DFT results

palladium gold telluride (Pd8Au2Te) (Immm)
functional: r²SCAN
convex hull distance ΔE_hull: 44 meV per atom
E_coh: 3.92 eV/atom
density of states at the Fermi energy: 0.45 per eV per atom
unenhanced Sommerfeld coefficient γ: 11.7 mJ/(mol K²)
ρ: 12.37 g cm⁻³
spin-orbit-corrected formation energy per atom: -0.109 eV/atom